Computed values

According to r²SCAN, monoclinic Sc2PdZn6 (C2/m, no. 12) has a unscreened plasma energy of free electrons of 4.08 eV, a least unscreened plasma energy over polarisations of 3.48 eV, a lowest plasmon of 12.64 eV, a plasmonic quality −ε1/ε2 at 633 nm of 0.41, a sunlight absorbed by an opaque piece of 36 % and a daylight through a 10 nm film of 28 %.
According to r²SCAN, tetragonal Mg8Pd (I4/mmm, no. 139) has a unscreened plasma energy of free electrons of 5.95 eV, a least unscreened plasma energy over polarisations of 5.78 eV, a lowest plasmon of 10.91 eV, a plasmonic quality −ε1/ε2 at 633 nm of 1.6, a sunlight absorbed by an opaque piece of 19 % and a daylight through a 10 nm film of 20 %.
At the r²SCAN level, orthorhombic ScRuAuZn (Pmmm, no. 47) shows a unscreened plasma energy of free electrons of 3.55 eV, a least unscreened plasma energy over polarisations of 3.03 eV, a lowest plasmon of 13.41 eV, a plasmonic quality −ε1/ε2 at 633 nm of 0.13, a sunlight absorbed by an opaque piece of 41 % and a daylight through a 10 nm film of 21 %.
At the r²SCAN level, orthorhombic TiTa2NbB4 (Pmm2, no. 25) shows a unscreened plasma energy of free electrons of 4.01 eV, a least unscreened plasma energy over polarisations of 3.34 eV, a lowest plasmon of 22.75 eV, a sunlight absorbed by an opaque piece of 45 %, a daylight through a 10 nm film of 26 % and a width of hyperbolic range of 0.00 eV.
According to r²SCAN, tetragonal Y2MgRh4Ge3 (P-4m2, no. 115) has a unscreened plasma energy of free electrons of 4.00 eV, a least unscreened plasma energy over polarisations of 3.72 eV, a lowest plasmon of 16.65 eV, a sunlight absorbed by an opaque piece of 42 %, a daylight through a 10 nm film of 26 % and a width of hyperbolic range of 0.00 eV.
According to r²SCAN, SrCu3As2 (C2/m) has a unscreened plasma energy of free electrons of 3.21 eV, a least unscreened plasma energy over polarisations of 2.06 eV, a lowest plasmon of 14.66 eV, a sunlight absorbed by an opaque piece of 56 %, a daylight through a 10 nm film of 32 % and a width of hyperbolic range of 0.00 eV.
At the r²SCAN level, Y2Rh2In (C2/c) shows a unscreened plasma energy of free electrons of 2.80 eV, a least unscreened plasma energy over polarisations of 2.19 eV, a lowest plasmon of 12.06 eV, a plasmonic quality −ε1/ε2 at 633 nm of 0.01, a sunlight absorbed by an opaque piece of 43 % and a daylight through a 10 nm film of 26 %.
According to r²SCAN, tetragonal EuIr4B4 (P4_2/n, no. 86) has a unscreened plasma energy of free electrons of 2.11 eV, a least unscreened plasma energy over polarisations of 1.12 eV, a lowest plasmon of 19.58 eV, a sunlight absorbed by an opaque piece of 51 %, a daylight through a 10 nm film of 26 % and a width of hyperbolic range of 0.00 eV.
At the r²SCAN+rVV10 level, Sc4C2F3 (P-3m1) shows a unscreened plasma energy of free electrons of 2.94 eV, a least unscreened plasma energy over polarisations of 0.38 eV, a lowest plasmon of 1.28 eV, a width of clear window above plasmon of 0.00 eV, a sunlight absorbed by an opaque piece of 69 % and a daylight through a 10 nm film of 63 %.
At the r²SCAN level, rhombohedral LaNi2Pt (R-3m, no. 166) shows a unscreened plasma energy of free electrons of 4.55 eV, a least unscreened plasma energy over polarisations of 2.70 eV, a lowest plasmon of 22.57 eV, a sunlight absorbed by an opaque piece of 42 %, a daylight through a 10 nm film of 28 % and a width of hyperbolic range of 0.25 eV.
According to r²SCAN, tetragonal Y5Au2Sb (I4/mcm, no. 140) has a unscreened plasma energy of free electrons of 2.11 eV, a least unscreened plasma energy over polarisations of 1.92 eV, a lowest plasmon of 13.22 eV, a plasmonic quality −ε1/ε2 at 633 nm of 0.22, a sunlight absorbed by an opaque piece of 47 % and a daylight through a 10 nm film of 40 %.
At the r²SCAN level, orthorhombic NiSn2 (Cmce, no. 64) shows a unscreened plasma energy of free electrons of 5.03 eV, a least unscreened plasma energy over polarisations of 3.94 eV, a lowest plasmon of 14.45 eV, a sunlight absorbed by an opaque piece of 38 %, a daylight through a 10 nm film of 14 % and a width of hyperbolic range of 0.00 eV.
At the r²SCAN level, hexagonal CaLaPd8B2 (P6/mmm, no. 191) shows a unscreened plasma energy of free electrons of 4.08 eV, a least unscreened plasma energy over polarisations of 3.54 eV, a lowest plasmon of 22.77 eV, a plasmonic quality −ε1/ε2 at 633 nm of 0.11, a sunlight absorbed by an opaque piece of 42 % and a daylight through a 10 nm film of 27 %.
At the r²SCAN level, rhombohedral Sc3Ni7Al2 (R-3m, no. 166) shows a unscreened plasma energy of free electrons of 3.57 eV, a least unscreened plasma energy over polarisations of 2.70 eV, a lowest plasmon of 12.75 eV, a plasmonic quality −ε1/ε2 at 633 nm of 0.51, a sunlight absorbed by an opaque piece of 37 % and a daylight through a 10 nm film of 28 %.
According to r²SCAN, orthorhombic ScZr5 (Cmmm, no. 65) has a unscreened plasma energy of free electrons of 4.46 eV, a least unscreened plasma energy over polarisations of 4.35 eV, a lowest plasmon of 7.71 eV, a plasmonic quality −ε1/ε2 at 633 nm of 0.35, a sunlight absorbed by an opaque piece of 36 % and a daylight through a 10 nm film of 27 %.
At the r²SCAN level, cubic Zr6IrSn (Pm-3, no. 200) shows a unscreened plasma energy of free electrons of 3.19 eV, a lowest plasmon of 16.65 eV, a plasmonic quality −ε1/ε2 at 633 nm of 0.51, a sunlight absorbed by an opaque piece of 35 %, a daylight through a 10 nm film of 20 % and a mean interband ε2 from 800 to 2500 nm of 48.